DFT results

formula	space group	theory	result
V2Rh3Cu	Cmmm	DFT-r2SCAN	mean Bader charge (V) 1.17 e; mean Bader charge (Rh) -0.78 e; mean Bader charge (Cu) -0.02 e
AlK<sub>2</sub>LiP<sub>2</sub>	Ibam, No. 72	DFT-r2SCAN	mean Bader charge (K) 0.75 e; mean Bader charge (Li) 0.87 e; mean Bader charge (Al) 2.12 e; mean Bader charge (P) -2.24 e
Nb2Pd4Au3	C2/m	DFT-r2SCAN	mean Bader charge (Nb) 1.54 e; mean Bader charge (Pd) -0.35 e; mean Bader charge (Au) -0.56 e
ordered RbMg<sub>0.5</sub>Zn<sub>0.5</sub>Cl<sub>3</sub>	R-3m, No. 166	r2SCAN+rVV10	mean Bader charge (Rb) 0.88 e; mean Bader charge (Mg) 1.74 e; mean Bader charge (Zn) 1.24 e; mean Bader charge (Cl) -0.79 e
orthorhombic distrontium germanide	-	DFT-r2SCAN	mean Bader charge (Sr) 1.26 e; mean Bader charge (Ge) -2.52 e
hohmannite (Fe<sub>2</sub>O(SO<sub>4</sub>)<sub>2</sub>·8H<sub>2</sub>O)	P-1, No. 2	r2SCAN+U+rVV10	mean Bader charge (Fe) 2.01 e; mean Bader charge (H) 0.64 e; mean Bader charge (S) 4.10 e; mean Bader charge (O) -1.32 e
PRhY	P2<sub>1</sub>3, No. 198	DFT-r2SCAN	mean Bader charge (Y) 1.75 e; mean Bader charge (Rh) -0.87 e; mean Bader charge (P) -0.88 e
La<sub>6</sub>Sb<sub>5</sub>Sn	C2/m, No. 12	r2SCAN+rVV10	mean Bader charge (La) 1.56 e; mean Bader charge (Sn) -1.51 e; mean Bader charge (Sb) -1.57 e
F<sub>8</sub>Hg<sub>2</sub>Rb	C2/m, No. 12	r2SCAN+rVV10	mean Bader charge (Rb) 0.94 e; mean Bader charge (Hg) 1.75 e; mean Bader charge (F) -0.55 e
Ba<sub>4</sub>Br<sub>4</sub>Si	C2/m, No. 12	r2SCAN+rVV10	mean Bader charge (Ba) 1.36 e; mean Bader charge (Si) -2.14 e; mean Bader charge (Br) -0.83 e
Al<sub>3</sub>HfTi<sub>5</sub>	P6<sub>3</sub>/mcm, No. 193	DFT-r2SCAN	mean Bader charge (Hf) 0.51 e; mean Bader charge (Ti) 0.70 e; mean Bader charge (Al) -1.34 e
MgHfO<sub>3</sub> (magnesium hafnate)	Cmcm, No. 63	DFT-r2SCAN	mean Bader charge (Mg) 1.77 e; mean Bader charge (Hf) 2.70 e; mean Bader charge (O) -1.49 e
HgO<sub>8</sub>Re<sub>2</sub>	P-3, No. 147	r2SCAN+rVV10	mean Bader charge (Hg) 1.33 e; mean Bader charge (Re) 2.94 e; mean Bader charge (O) -0.90 e
AmO<sub>6</sub>PdSr<sub>2</sub>	P2<sub>1</sub>/c, No. 14	DFT-r2SCAN	mean Bader charge (Sr) 1.62 e; mean Bader charge (Pd) 1.47 e; mean Bader charge (Am) 2.27 e; mean Bader charge (O) -1.17 e
CeCsP<sub>2</sub>S<sub>6</sub>	P2<sub>1</sub>/c, No. 14	r2SCAN+rVV10	mean Bader charge (Cs) 0.83 e; mean Bader charge (Ce) 1.94 e; mean Bader charge (P) 1.39 e; mean Bader charge (S) -0.93 e
Ba2UF8	I4/mmm	r2SCAN+U	mean Bader charge (Ba) 1.75 e; mean Bader charge (U) 2.89 e; mean Bader charge (F) -0.80 e